Computed values

compound	symmetry	system	method	result
Sc2AlN3	C2/m	under +1.5% shear between [010] and [100]	PET-MAD-S 1.6 (machine-learned potential)	wavenumber of the lowest-lying optical phonon at the Brillouin zone centre (negative if imaginary) 98.09 1/cm
RbLiPtF6	P312	-	DFT (PBEsol)	wavenumber of the lowest-lying optical phonon at the Brillouin zone centre (negative if imaginary) 60.83 1/cm; mean high-frequency relative permittivity 2.205; directionally averaged long-wavelength refractive index 1.485; refractive index difference ne − no -0.044